{"formula": "palladium aluminum silicide (Pd₈Al₁₇Si₄)", "sg": "#88", "xc": "DFT (r2SCAN)", "remark": "metallic, and in good metals electrons carry most of the heat", "bulk-to-shear modulus ratio": 2.77, "speed of longitudinal sound waves [km s⁻¹]": 5.86, "shear-wave speed c_s [km s⁻¹]": 2.89, "average sound velocity [km s⁻¹]": 3.25, "Θ_D [K]": 389, "minimum lattice thermal conductivity κ_min [W/mK]": 1.1}
{"formula": "LaCoAl2", "sg": "Cmcm", "xc": "DFT (r2SCAN)", "remark": "metallic, and in good metals electrons carry most of the heat", "bulk-to-shear modulus ratio": 1.67, "speed of longitudinal sound waves [km s⁻¹]": 4.91, "shear-wave speed c_s [km s⁻¹]": 2.83, "average sound velocity [km s⁻¹]": 3.15, "Θ_D [K]": 351, "minimum lattice thermal conductivity κ_min [W/mK]": 0.83}
{"formula": "Sc₄MgRh₅ intermetallic", "sg": "#123", "xc": "DFT (r2SCAN)", "remark": "metallic, and in good metals electrons carry most of the heat", "bulk-to-shear modulus ratio": 2.16, "speed of longitudinal sound waves [km s⁻¹]": 5.62, "shear-wave speed c_s [km s⁻¹]": 3.01, "average sound velocity [km s⁻¹]": 3.36, "Θ_D [K]": 396, "minimum lattice thermal conductivity κ_min [W/mK]": 1.0}
{"formula": "LaMgCu₂Ga₂ intermetallic", "sg": "#164", "xc": "DFT (r2SCAN)", "remark": "metallic, and in good metals electrons carry most of the heat", "bulk-to-shear modulus ratio": 1.79, "speed of longitudinal sound waves [km s⁻¹]": 4.76, "shear-wave speed c_s [km s⁻¹]": 2.70, "average sound velocity [km s⁻¹]": 3.00, "Θ_D [K]": 336, "minimum lattice thermal conductivity κ_min [W/mK]": 0.80}
{"formula": "tantalum cobalt nitride (Ta₄Co₂N)", "sg": "#227", "xc": "DFT (r2SCAN)", "remark": "metallic, and in good metals electrons carry most of the heat", "bulk-to-shear modulus ratio": 2.16, "speed of longitudinal sound waves [km s⁻¹]": 5.35, "shear-wave speed c_s [km s⁻¹]": 2.86, "average sound velocity [km s⁻¹]": 3.19, "Θ_D [K]": 397, "minimum lattice thermal conductivity κ_min [W/mK]": 1.1}
{"formula": "Sc3MgCo", "sg": "P21/m", "xc": "DFT (r2SCAN)", "remark": "metallic, and in good metals electrons carry most of the heat", "bulk-to-shear modulus ratio": 2.30, "speed of longitudinal sound waves [km s⁻¹]": 5.03, "shear-wave speed c_s [km s⁻¹]": 2.64, "average sound velocity [km s⁻¹]": 2.95, "Θ_D [K]": 316, "minimum lattice thermal conductivity κ_min [W/mK]": 0.74}
{"formula": "Ca₂NiGa₃ intermetallic", "sg": "#8", "xc": "DFT (r2SCAN)", "remark": "metallic, and in good metals electrons carry most of the heat", "bulk-to-shear modulus ratio": 1.81, "speed of longitudinal sound waves [km s⁻¹]": 4.61, "shear-wave speed c_s [km s⁻¹]": 2.60, "average sound velocity [km s⁻¹]": 2.89, "Θ_D [K]": 318, "minimum lattice thermal conductivity κ_min [W/mK]": 0.75}
{"formula": "ZrCoSn intermetallic", "sg": "#189", "xc": "DFT (r2SCAN)", "remark": "metallic, and in good metals electrons carry most of the heat", "bulk-to-shear modulus ratio": 1.81, "speed of longitudinal sound waves [km s⁻¹]": 5.38, "shear-wave speed c_s [km s⁻¹]": 3.04, "average sound velocity [km s⁻¹]": 3.38, "Θ_D [K]": 386, "minimum lattice thermal conductivity κ_min [W/mK]": 0.94}
{"formula": "ScZr2Al3", "sg": "Imma", "xc": "DFT (r2SCAN)", "remark": "metallic, and in good metals electrons carry most of the heat", "bulk-to-shear modulus ratio": 1.74, "speed of longitudinal sound waves [km s⁻¹]": 6.28, "shear-wave speed c_s [km s⁻¹]": 3.58, "average sound velocity [km s⁻¹]": 3.98, "Θ_D [K]": 442, "minimum lattice thermal conductivity κ_min [W/mK]": 1.0}
{"formula": "KSb₂Se₄", "sg": "#2", "xc": "r²SCAN+rVV10", "bulk-to-shear modulus ratio": 2.19, "speed of longitudinal sound waves [km s⁻¹]": 2.62, "shear-wave speed c_s [km s⁻¹]": 1.39, "average sound velocity [km s⁻¹]": 1.56, "Θ_D [K]": 151, "minimum lattice thermal conductivity κ_min [W/mK]": 0.32}
{"formula": "Sc₂AgAu intermetallic", "sg": "#225", "xc": "DFT (r2SCAN)", "remark": "metallic, and in good metals electrons carry most of the heat", "bulk-to-shear modulus ratio": 2.66, "speed of longitudinal sound waves [km s⁻¹]": 4.32, "shear-wave speed c_s [km s⁻¹]": 2.16, "average sound velocity [km s⁻¹]": 2.42, "Θ_D [K]": 268, "minimum lattice thermal conductivity κ_min [W/mK]": 0.66}
{"formula": "ordered ZnGe₀.₅Si₀.₅As₂", "sg": "#82", "xc": "DFT (r2SCAN)", "bulk-to-shear modulus ratio": 1.59, "speed of longitudinal sound waves [km s⁻¹]": 5.19, "shear-wave speed c_s [km s⁻¹]": 3.03, "average sound velocity [km s⁻¹]": 3.36, "Θ_D [K]": 358, "minimum lattice thermal conductivity κ_min [W/mK]": 0.80}
{"formula": "LaZrTaIr₂ intermetallic", "sg": "#119", "xc": "DFT (r2SCAN)", "remark": "metallic, and in good metals electrons carry most of the heat", "bulk-to-shear modulus ratio": 3.16, "speed of longitudinal sound waves [km s⁻¹]": 4.19, "shear-wave speed c_s [km s⁻¹]": 1.98, "average sound velocity [km s⁻¹]": 2.22, "Θ_D [K]": 237, "minimum lattice thermal conductivity κ_min [W/mK]": 0.58}
{"formula": "LiGdO2", "sg": "Pnma", "xc": "DFT (r2SCAN)", "bulk-to-shear modulus ratio": 2.09, "speed of longitudinal sound waves [km s⁻¹]": 5.56, "shear-wave speed c_s [km s⁻¹]": 3.00, "average sound velocity [km s⁻¹]": 3.35, "Θ_D [K]": 426, "minimum lattice thermal conductivity κ_min [W/mK]": 1.2}
{"formula": "BaSrMgSi₂O₇", "sg": "#4", "xc": "DFT (r2SCAN)", "bulk-to-shear modulus ratio": 2.02, "speed of longitudinal sound waves [km s⁻¹]": 6.20, "shear-wave speed c_s [km s⁻¹]": 3.39, "average sound velocity [km s⁻¹]": 3.78, "Θ_D [K]": 461, "minimum lattice thermal conductivity κ_min [W/mK]": 1.2}
{"formula": "CoPd4Al5", "sg": "P4/mmm", "xc": "DFT (r2SCAN)", "remark": "metallic, and in good metals electrons carry most of the heat", "bulk-to-shear modulus ratio": 2.42, "speed of longitudinal sound waves [km s⁻¹]": 5.96, "shear-wave speed c_s [km s⁻¹]": 3.08, "average sound velocity [km s⁻¹]": 3.44, "Θ_D [K]": 429, "minimum lattice thermal conductivity κ_min [W/mK]": 1.2}
{"formula": "YAg₂AsSe₄", "sg": "#10", "xc": "DFT (r2SCAN)", "bulk-to-shear modulus ratio": 3.12, "speed of longitudinal sound waves [km s⁻¹]": 3.85, "shear-wave speed c_s [km s⁻¹]": 1.83, "average sound velocity [km s⁻¹]": 2.05, "Θ_D [K]": 215, "minimum lattice thermal conductivity κ_min [W/mK]": 0.52}
{"formula": "YFe8Al4", "sg": "I4/mmm", "xc": "DFT (r2SCAN)", "remark": "metallic, and in good metals electrons carry most of the heat", "bulk-to-shear modulus ratio": 1.87, "speed of longitudinal sound waves [km s⁻¹]": 5.93, "shear-wave speed c_s [km s⁻¹]": 3.32, "average sound velocity [km s⁻¹]": 3.69, "Θ_D [K]": 456, "minimum lattice thermal conductivity κ_min [W/mK]": 1.2}
{"formula": "Ac₂NpN₂Te₂", "sg": "#12", "xc": "r²SCAN+rVV10", "bulk-to-shear modulus ratio": 1.83, "speed of longitudinal sound waves [km s⁻¹]": 3.59, "shear-wave speed c_s [km s⁻¹]": 2.02, "average sound velocity [km s⁻¹]": 2.24, "Θ_D [K]": 225, "minimum lattice thermal conductivity κ_min [W/mK]": 0.48}
{"formula": "C₇H₈ClNO₆", "sg": "#2", "xc": "r²SCAN+rVV10", "bulk-to-shear modulus ratio": 2.50, "speed of longitudinal sound waves [km s⁻¹]": 3.81, "shear-wave speed c_s [km s⁻¹]": 1.94, "average sound velocity [km s⁻¹]": 2.18, "Θ_D [K]": 308, "minimum lattice thermal conductivity κ_min [W/mK]": 0.96}
{"formula": "barium platinum phosphide (Ba₂Pt₅P)", "sg": "#107", "xc": "DFT (r2SCAN)", "remark": "metallic, and in good metals electrons carry most of the heat", "bulk-to-shear modulus ratio": 2.82, "speed of longitudinal sound waves [km s⁻¹]": 3.75, "shear-wave speed c_s [km s⁻¹]": 1.84, "average sound velocity [km s⁻¹]": 2.07, "Θ_D [K]": 218, "minimum lattice thermal conductivity κ_min [W/mK]": 0.52}
{"formula": "Ir₂In₃ intermetallic", "sg": "#71", "xc": "DFT (r2SCAN)", "remark": "metallic, and in good metals electrons carry most of the heat", "bulk-to-shear modulus ratio": 2.84, "speed of longitudinal sound waves [km s⁻¹]": 4.05, "shear-wave speed c_s [km s⁻¹]": 1.98, "average sound velocity [km s⁻¹]": 2.23, "Θ_D [K]": 248, "minimum lattice thermal conductivity κ_min [W/mK]": 0.62}
{"formula": "LaRhZn", "sg": "Pnma", "xc": "DFT (r2SCAN)", "remark": "metallic, and in good metals electrons carry most of the heat", "bulk-to-shear modulus ratio": 3.20, "speed of longitudinal sound waves [km s⁻¹]": 3.87, "shear-wave speed c_s [km s⁻¹]": 1.82, "average sound velocity [km s⁻¹]": 2.05, "Θ_D [K]": 222, "minimum lattice thermal conductivity κ_min [W/mK]": 0.56}
{"formula": "Y3MgC3", "sg": "Pmma", "xc": "r²SCAN+rVV10", "remark": "metallic, and in good metals electrons carry most of the heat", "bulk-to-shear modulus ratio": 1.55, "speed of longitudinal sound waves [km s⁻¹]": 5.74, "shear-wave speed c_s [km s⁻¹]": 3.38, "average sound velocity [km s⁻¹]": 3.75, "Θ_D [K]": 418, "minimum lattice thermal conductivity κ_min [W/mK]": 0.98}
{"formula": "cobalt rhodium telluride (CoRh₂Te₆)", "sg": "#12", "xc": "r²SCAN+rVV10", "remark": "metallic, and in good metals electrons carry most of the heat", "bulk-to-shear modulus ratio": 2.52, "speed of longitudinal sound waves [km s⁻¹]": 3.27, "shear-wave speed c_s [km s⁻¹]": 1.66, "average sound velocity [km s⁻¹]": 1.87, "Θ_D [K]": 194, "minimum lattice thermal conductivity κ_min [W/mK]": 0.45}
{"formula": "Fe₆Ge₂Si", "sg": "#189", "xc": "DFT (r2SCAN)", "remark": "metallic, and in good metals electrons carry most of the heat", "bulk-to-shear modulus ratio": 2.58, "speed of longitudinal sound waves [km s⁻¹]": 5.86, "shear-wave speed c_s [km s⁻¹]": 2.96, "average sound velocity [km s⁻¹]": 3.32, "Θ_D [K]": 430, "minimum lattice thermal conductivity κ_min [W/mK]": 1.2}
{"formula": "Sr₃InSn₃ intermetallic", "sg": "#12", "xc": "DFT (r2SCAN)", "remark": "metallic, and in good metals electrons carry most of the heat", "bulk-to-shear modulus ratio": 1.96, "speed of longitudinal sound waves [km s⁻¹]": 3.42, "shear-wave speed c_s [km s⁻¹]": 1.88, "average sound velocity [km s⁻¹]": 2.10, "Θ_D [K]": 195, "minimum lattice thermal conductivity κ_min [W/mK]": 0.39}
{"formula": "CaNi(AsO4)(OH)", "sg": "P212121", "xc": "r²SCAN+U", "bulk-to-shear modulus ratio": 1.88, "speed of longitudinal sound waves [km s⁻¹]": 6.36, "shear-wave speed c_s [km s⁻¹]": 3.55, "average sound velocity [km s⁻¹]": 3.95, "Θ_D [K]": 531, "minimum lattice thermal conductivity κ_min [W/mK]": 1.5}
{"formula": "La2Cu3Si3", "sg": "Amm2", "xc": "DFT (r2SCAN)", "remark": "metallic, and in good metals electrons carry most of the heat", "bulk-to-shear modulus ratio": 1.65, "speed of longitudinal sound waves [km s⁻¹]": 5.44, "shear-wave speed c_s [km s⁻¹]": 3.15, "average sound velocity [km s⁻¹]": 3.50, "Θ_D [K]": 393, "minimum lattice thermal conductivity κ_min [W/mK]": 0.93}
{"formula": "MgPtZn intermetallic", "sg": "#74", "xc": "DFT (r2SCAN)", "remark": "metallic, and in good metals electrons carry most of the heat", "bulk-to-shear modulus ratio": 2.15, "speed of longitudinal sound waves [km s⁻¹]": 4.60, "shear-wave speed c_s [km s⁻¹]": 2.47, "average sound velocity [km s⁻¹]": 2.75, "Θ_D [K]": 325, "minimum lattice thermal conductivity κ_min [W/mK]": 0.83}
{"formula": "chromium vanadium fluoride (CrVF₅)", "sg": "#15", "xc": "r²SCAN+U", "bulk-to-shear modulus ratio": 3.27, "speed of longitudinal sound waves [km s⁻¹]": 5.75, "shear-wave speed c_s [km s⁻¹]": 2.68, "average sound velocity [km s⁻¹]": 3.02, "Θ_D [K]": 381, "minimum lattice thermal conductivity κ_min [W/mK]": 1.1}
{"formula": "InVSe3", "sg": "P21/m", "xc": "DFT (r2SCAN)", "bulk-to-shear modulus ratio": 1.08, "speed of longitudinal sound waves [km s⁻¹]": 3.01, "shear-wave speed c_s [km s⁻¹]": 1.94, "average sound velocity [km s⁻¹]": 2.13, "Θ_D [K]": 219, "minimum lattice thermal conductivity κ_min [W/mK]": 0.46}